DFT results

Crystal, Space group, Functional, Result
Mo₃Au₂, I4/mmm, PET-MAD-S 1.6 (machine-learned potential), cell volume V (10 atoms) 163.8 Å³
Ba₂AlNbS₆, R3̄m, r2SCAN, "cell volume V (hexagonal axes, Z = 6) 1385 Å³"
C₁₆H₁₈N₄O₂, P1̄, r2SCAN+rVV10, cell volume V (40 atoms) 336.0 Å³
Mg3RhCu2, P-3m1, PET-OMAD-S (machine-learned potential), cell volume V 89.31 Å³; number of formula units Z 1; volume per atom 14.89 Å³
Ba₂Ru₂AsPF₂, Imma, PET-OMAD-S (machine-learned potential), cell volume V (Z = 4) 626.5 Å³
Cs₂ThCl₆, Fm3̄m, PET-OMat-S+D3(BJ) (machine-learned potential), cell volume V 1245 Å³; number of atoms in the cell 36; volume per atom 34.59 Å³
Heusler Co₂TiAl, -, r2SCAN+D4, cell volume V 195.5 Å³; number of atoms in the cell 16; volume per atom 12.22 Å³
Li₂VNbO₆, Amm2, AM05, cell volume V 266.4 Å³; number of formula units Z 2